Simulation summary

## Na3Sm2YS6 in C2/m
r2SCAN shifted to the HSE06 gap results
RI (long-wavelength limit): 2.22
electronic contribution to the dielectric constant: 4.94
n at 589 nm: 2.33
optical anisotropy Δn in the long-wavelength limit: 0.116
589 nm birefringence: 0.144
constringence: 15

## monoclinic C6H16Br2GeP2 in C2/c, monoclinic
r2SCAN+rVV10 shifted to the HSE06 gap results
RI (long-wavelength limit): 1.87
electronic contribution to the dielectric constant: 3.51
n at 589 nm: 1.93
optical anisotropy Δn in the long-wavelength limit: 0.144
589 nm birefringence: 0.177
constringence: 23

## triclinic HoPSe2S2 in P-1, triclinic
r2SCAN+rVV10 shifted to the HSE06 gap results
RI (long-wavelength limit): 2.44
electronic contribution to the dielectric constant: 5.97
n at 589 nm: 2.58
optical anisotropy Δn in the long-wavelength limit: 0.173
589 nm birefringence: 0.214
threshold energy for direct absorption of 1 per micrometer: 2.95 eV

## orthorhombic Au2Cs3F in Cmcm, orthorhombic
r2SCAN shifted to the HSE06 gap results
RI (long-wavelength limit): 2.04
electronic contribution to the dielectric constant: 4.16
n at 589 nm: 2.23
optical anisotropy Δn in the long-wavelength limit: 0.024
589 nm birefringence: 0.073
threshold energy for direct absorption of 1 per micrometer: 2.72 eV

## LiGeSbO5 in C2/c
r2SCAN shifted to the HSE06 gap results
RI (long-wavelength limit): 1.79
electronic contribution to the dielectric constant: 3.22
n at 589 nm: 1.82
optical anisotropy Δn in the long-wavelength limit: 0.019
589 nm birefringence: 0.020
constringence: 43

## TlPbMnCl6 in P1
r2SCAN+U+rVV10 shifted to the HSE06 gap results
RI (long-wavelength limit): 2.14
electronic contribution to the dielectric constant: 4.58
n at 589 nm: 2.35
optical anisotropy Δn in the long-wavelength limit: 0.213
589 nm birefringence: 0.606
threshold energy for direct absorption of 1 per micrometer: 1.77 eV

## monoclinic NpPbK2Se4 in P2/m, monoclinic
r2SCAN+rVV10 shifted to the HSE06 gap results
RI (long-wavelength limit): 2.51
electronic contribution to the dielectric constant: 6.28
n at 589 nm: 2.76
optical anisotropy Δn in the long-wavelength limit: 0.311
589 nm birefringence: 0.530
threshold energy for direct absorption of 1 per micrometer: 1.63 eV

## tetragonal BiBaK2H in P4/mmm, tetragonal
r2SCAN shifted to the HSE06 gap + SOC results
RI (long-wavelength limit): 2.86
electronic contribution to the dielectric constant: 8.19
n at 589 nm: 3.19
optical anisotropy Δn in the long-wavelength limit: 0.527
589 nm birefringence: 0.292
threshold energy for direct absorption of 1 per micrometer: 0.69 eV